DFT results

Pt₁₂MnTa₃ [Im3̄m] was studied in r²SCAN (remark: the magnetic order is undecided), where its net moment per formula unit equals 5.09 μB. Within r2SCAN+rVV10, RhTiZr [I4mm] is found to have a net moment per formula unit of 0.00 μB. Within r²SCAN, Ni2PdGe3 [Cmmm] is found to have a net moment per formula unit of 0.00 μB. Within r²SCAN, ZrLa₃N₄ [P2/c] is found to have a net moment per formula unit of 0.00 μB. Within MS-PBEl, RhPdFeGe [F4̄3m] (remark: another spin order may be lower) is found to have a net moment per formula unit of 3.39 μB. Within revTPSS, NiCo₂Fe [P4mm] (remark: another spin order may be lower) is found to have a net moment per formula unit of 6.67 μB. Pt5Ga3 [Pmmm] was studied in r²SCAN, where its net moment per formula unit equals 0.00 μB. ZrCu₂Cl₆ [R3̄] was studied in HSE06+D3, where its net moment per formula unit equals 0.00 μB. Cu₂Ba₂P₂Te₂O₁₃ [C2/c] was studied in r²SCAN, where its net moment per formula unit equals 0.00 μB. Within GGA-PBE, Mn3Rh6Pt3B5 [P-62m] (remark: another spin order may be lower) is found to have a net moment per formula unit of 13.40 μB. Within LAK, AlFeCu₂O₄ [P3̄m1] (remark: other calculations of this phase find no net moment) is found to have a net moment per formula unit of 4.98 μB. Within r2SCAN+D4, AuGe₁₆F₃₁ [P1] is found to have a net moment per formula unit of 0.00 μB. InBeN [P4/nmm] was studied in r2SCAN+rVV10, where its net moment per formula unit equals 0.00 μB. PtCs [R3̄m] was studied in optB86b-vdW, where its net moment per formula unit equals 0.00 μB. 2H-SnS₂ [P3̄m1] was studied in r2SCAN+rVV10, where its net moment per formula unit equals 0.00 μB. Ni₅PdFe₄ [Pmmm] was studied in GGA-PBEsol (remark: another spin order may be lower), where its net moment per formula unit equals 14.21 μB. Within r2SCAN+U+rVV10, Mn2GeSi4O12 [P-1] is found to have a net moment per formula unit of 0.00 μB. Within r²SCAN, 1T-PtS₂ is found to have a net moment per formula unit of 0.00 μB. Within AM05, Ni₇PtCuFe₃ [Pmmm] (remark: another spin order may be lower) is found to have a net moment per formula unit of 13.41 μB. Within GGA-PBEsol, Ni₃Co₃FeMn [Amm2] (remark: another spin order may be lower) is found to have a net moment per formula unit of 11.04 μB. Within GGA-PBE, PbFe2S3 [Cmcm] (remark: another spin order may be lower) is found to have a net moment per formula unit of 2.02 μB. Within r2SCAN+U, TiSrF₅ [C2/c] is found to have a net moment per formula unit of 0.00 μB. ErSiO [R3̄m] was studied in HSE (remark: 4f moments left out), where its net moment per formula unit equals 0.00 μB. Within r²SCAN, FeWMg₂ [P4/nmm] is found to have a net moment per formula unit of 0.00 μB.